DFT results

Task: estimate the r²SCAN+U shifted to the HSE06 gap result for triclinic Cr3Sb(PO4)6 (space group P1, No. 1).
Answer: refractive index at 589 nm (at 31° from b) 1.34, refractive index at 589 nm (at 24° from a) 1.67 and refractive index at 589 nm (at 23° from c) 2.15

Q: What does HSE06 give for orthorhombic FeSi2 (space group Cmce, No. 64)?
A: The computed band gap is 1.60 eV.
When it is measured, the band gap is 0.89 eV (β, direct, optical absorption).